Q: What does r2SCAN+rVV10 give for Sr₆Si₂NCl in Fm3̄m?
A: The formation energy relative to the convex hull is 153 meV per atom, the cohesive energy (E_coh) is 3.58 eV per atom and the mass density is 3.53 g/cc.